Computed values

At the GGA-PBEsol level, cubic HfTaMn₂ [Fm-3m] shows a unit cell volume of 230.4 Å³, a number of formula units Z of 4 and a volume per atom of 14.40 Å³.
At the r²SCAN level, tetragonal Th₂Ge₂AsTe [P4/nmm] shows a unit cell volume (Z = 2) of 309.2 Å³.
At the PET-OMat-S (machine-learned potential) level, monoclinic AgCdGaSe₃ [Cc] shows a unit cell volume (24 atoms) of 653.2 Å³.
At the LDA level, In4AlSb2As3 [R3m] shows a unit cell volume (hexagonal axes) of 871.8 Å³ and a number of formula units Z of 3.
According to GGA-PBE, YAuO2 [P63/mmc] has a unit cell volume of 134.6 Å³ and a number of formula units Z of 2.
According to SG4, monoclinic Al₂SnGeO₇ [Cm] has a unit cell volume (22 atoms) of 253.1 Å³ and a volume per atom of 11.50 Å³.
At the r²SCAN level, tetragonal Cu₂ZnSnSe₄ [I-42m] shows a unit cell volume (16 atoms) of 369.6 Å³ and a volume per atom of 23.10 Å³.
At the rVV10 level, monoclinic C₈H₄N₂S₂ [P2₁/c] shows a unit cell volume (Z = 2) of 367.6 Å³.
According to optB86b-vdW, orthorhombic CuZn₂Al [Pmmn] has a unit cell volume (8 atoms) of 112.9 Å³.
At the PET-OMat-S (machine-learned potential) level, monoclinic ScTl₂GaSe₄ [P2/m] shows a unit cell volume of 210.8 Å³ and a number of atoms in the cell of 8.
According to PET-OMAD-S (machine-learned potential), Cd2STe [R3m] has a unit cell volume (hexagonal axes) of 700.8 Å³ and a number of formula units Z of 6.
At the SCAN+rVV10 level, monoclinic C₁₈H₁₀F₂N₂O₄ [P2₁/c] shows a unit cell volume (Z = 2) of 660.6 Å³ and a volume per atom of 9.175 Å³.
According to EAM (force field), CoPt2Ni [Pmmm] has a unit cell volume of 51.00 Å³, a number of atoms in the cell of 4 and a volume per atom of 12.75 Å³.
According to r²SCAN, HfTa3C2 [P-3m1] has a unit cell volume (12 atoms) of 172.3 Å³ and a volume per atom of 14.36 Å³.
At the MACE-MPA-0 (machine-learned potential) level, cubic ZnLa [Pm-3m] shows a unit cell volume of 53.30 Å³ and a number of formula units Z of 1.
At the PET-MAD-S 1.6 (machine-learned potential) level, WSiC2 [P63mc] shows a unit cell volume of 91.16 Å³ and a number of atoms in the cell of 8.